We ran r2SCAN+rVV10 on Li3SbSe4 (space group No. 121) and found that its cell volume per atom is 24.8 Å³/atom. When Ba2O6RhTa (space group No. 194) is calculated with DFT-r2SCAN (remark: without LO-TO splitting), the top zone-centre optical mode is 847 cm^-1. When CaCl5KMn (space group No. 15) is calculated with r2SCAN+U+rVV10, the spontaneous magnetization is 0.25 T. We ran DD-RSH-CAM on interstitial Pt in B-ditantalum pentoxide (remark: further charges may be stable) and found that its (+5/+4) transition level above the valence band is 0.86 eV, its (+5/+4) transition level below the conduction band is 4.84 eV, its (+4/+2) transition level above the valence band is 3.02 eV, its (+4/+2) transition level below the conduction band is 2.69 eV, its (+2/0) transition level above the valence band is 3.51 eV and its (+2/0) transition level below the conduction band is 2.20 eV. When Be3P3Y (space group No. 148) is calculated with DFT-r2SCAN, the convex hull distance ΔE_hull is 0.0 meV per atom, the cohesive energy is 4.45 eV atom⁻¹ and the density ρ is 3.04 g/cc. We ran DFT-HSE06 on Ir3O12Sr5 (space group No. 189) and found that its largest sphere-integrated Ir moment magnitude is 0.78 μB and its largest sphere-integrated O moment magnitude is 0.18 μB. When P63/mmc YCuO2(10-10) on Fm-3m MgSe(100) is calculated with r2SCAN+rVV10, the work of interfacial separation is 0.61 J m-2, the smallest cross-interface atomic separation is 2.05 Å and the interface dipole potential is -0.12 eV. We ran r2SCAN+rVV10 on Ag4Br2Cl2F (space group No. 12) and found that its Bader volume averaged over Ag sites is 18.0 Å^3, its Bader volume averaged over Br sites is 28.4 Å^3, its Bader volume averaged over Cl sites is 26.3 Å^3 and its Bader volume averaged over F sites is 12.4 Å^3. When S on O's site in LiC2O2 (space group C2/m) (site 4h at 0 0.26 0.5) is calculated with r2SCAN with HSE06 band edges, the (+1/0) donor level above the valence band is 0.58 eV and the (+1/0) donor level below the conduction band is 3.12 eV. When Cu2PtSr (space group No. 59) is calculated with DFT-r2SCAN, the ε2 at 3 eV excluding the intraband (Drude) term is 7.8 and the ε2 at 5 eV excluding the intraband (Drude) term is 4.2. We ran HSE06+D3(BJ) on H22N2O6P2Si6 (space group No. 14) and found that its calculated lowest direct band-gap energy E_dir is 5.078 eV. When Rh8Sn2Ti (space group No. 71) is calculated with DFT-r2SCAN, the reflectance at 450 nm is 65 %, the reflectance at 550 nm is 63 %, the reflectance at 633 nm is 67 % and the reflectance at 650 nm is 67 %.